Within DFT (r2SCAN), HgV2O6 in C2/m is found to have a lowest optical phonon at the zone centre (negative if imaginary) of 73.51 cm⁻¹. YbNi₂Zn₃ in P6/mmm, no. 191 was studied in DFT (r2SCAN), where its wavelength (dip in reflectance) equals 520 nm and its reflectance (dip in reflectance) equals 50 %. BiPd₂F₁₁ in I4/mcm, no. 140 was studied in DFT (r2SCAN), where its energy above hull equals 10 meV/atom, its cohesive energy equals 3.15 eV/atom, its density equals 5.30 g/cm³ and its formation energy with spin-orbit coupling equals -1.668 eV/atom. Ag₂Zn₅Al in Pbam, no. 55 (+3% biaxial strain in the (010) plane, other dimensions held) was studied in SevenNet-l3i5 (machine-learned potential), where its energy relative to the unstrained cell equals 12.57 meV/atom and its mean in-plane stress, positive in tension equals 3.853 GPa. Within DFT (r2SCAN), Mg4P6N12S in I-43m is found to have a field gradient Vzz (N) of 5.64 ×10²¹ V/m², a field gradient's asymmetry (N) of 0.63, a quadrupole coupling size (N) of 2.79 MHz, a highest NQR line (N) of 2.53 MHz and a field gradient Vzz (S) of 0.00 ×10²¹ V/m². Ca₂Au₄Ga₃Sb in P-4m2, no. 115 was studied in DFT (r2SCAN), where its states at the Fermi level per eV per atom of its element (Ca 3d) equals 0.40, its states at the Fermi level per eV per atom of its element (Au 5d) equals 0.12, its states at the Fermi level per eV per atom of its element (Ga 4s) equals 0.11, its states at the Fermi level per eV per atom of its element (Ga 4p) equals 0.55, its states at the Fermi level per eV per atom of its element (Sb 5s) equals 0.097 and its states at the Fermi level per eV per atom of its element (Sb 5p) equals 0.41. Within r²SCAN+U, In3UBr7 in P1 is found to have a sizes of spin moments (with spin-orbit coupling, U) of 1.86 μB and a net spin moment (with spin-orbit coupling) of 1.91 μB per formula unit. SrTa₂O₃(PO₄)₂ in R-3m, no. 166 was studied in hybrid DFT (HSE06), where its electronic permittivity equals 3.30, its refractive index equals 1.82, its birefringence equals 0.067, its reflectance below the gap equals 0.084 and its electronic polarisability equals 23.1 Å³ per formula unit.